Simulation summary

At the CHGNet 0.3.0 (machine-learned potential) level, tetragonal RuCoSnAl in No. 99 shows a unit cell volume of 57.74 Å³ and a number of atoms in the cell of 4. At the vdW-DF-cx level, trigonal SrMgPt2Si2 in No. 164 shows a unit cell volume (Z = 1) of 115.1 Å³. According to PBEsol, hexagonal Zr10Al3Sb3 in No. 189 has a unit cell volume of 337.0 Å³, a number of formula units Z of 1 and a volume per atom of 21.06 Å³. At the PBE level, trigonal HgCdSe2 in No. 156 shows a unit cell volume of 121.6 Å³ and a number of formula units Z of 1. At the r2SCAN level, orthorhombic La5Al in No. 65 shows a unit cell volume of 395.3 Å³ and a number of formula units Z of 2. At the PBEsol level, hexagonal BaNiIn in No. 194 shows a unit cell volume (6 atoms) of 163.8 Å³ and a volume per atom of 27.30 Å³. At the MACE-MPA-0 (machine-learned potential) level, tetragonal Cu5InAl4 in No. 123 (remark: doubtful: it relaxed to a cell whose proportions differ from the given one's by over 8%) shows a unit cell volume of 141.7 Å³, a number of formula units Z of 1 and a volume per atom of 14.17 Å³. At the HSE06 level, orthorhombic ordered ZnSe0.5S0.5 in No. 65 shows a unit cell volume of 362.1 Å³ and a number of atoms in the cell of 16. According to LDA, hexagonal CdTe in No. 181 has a unit cell volume (6 atoms) of 179.0 Å³. According to PBEsol, In2AlSb3 in P3m1 has a unit cell volume of 196.7 Å³ and a number of atoms in the cell of 6. According to r2SCAN+rVV10, orthorhombic PbSnS2 in No. 38 has a unit cell volume (8 atoms) of 198.0 Å³. According to r2SCAN+rVV10, tetragonal CaCu2O4 in No. 88 has a unit cell volume (Z = 4) of 301.8 Å³. At the SevenNet-0 (machine-learned potential) level, Ga3Al2P2Sb3 in I-4m2 shows a unit cell volume of 515.5 Å³ and a number of atoms in the cell of 20. At the r2SCAN level, PtPd5Ag4 in P4/mmm shows a unit cell volume (10 atoms) of 158.0 Å³. At the LDA level, hexagonal HfTaNb4N6 in No. 187 shows a unit cell volume of 126.6 Å³ and a number of atoms in the cell of 12. According to r2SCAN, rhombohedral Y6Hf5N9 in No. 160 has a unit cell volume (hexagonal axes) of 870.6 Å³ and a number of atoms in the cell of 60.